Simulation summary

At the r²SCAN level, CaY₄S₇ (Cm) shows an elastic constant (C46) of -3.5 GPa. At the r2SCAN+rVV10 level, Au2SiTe3 (Imm2) shows an elastic constant (C44) of 26.7 GPa, an elastic constant (C55) of 24.3 GPa and an elastic constant (C66) of 12.1 GPa. According to r²SCAN, ScZrAl₂ (Pmmm) has an elastic constant (C44) of 96.4 GPa, an elastic constant (C55) of 56.6 GPa and an elastic constant (C66) of 92.2 GPa. At the r²SCAN level, Ag2ZnSiS4 (Pmn21) shows an elastic constant (C44) of 15.4 GPa, an elastic constant (C55) of 18.5 GPa and an elastic constant (C66) of 15.9 GPa.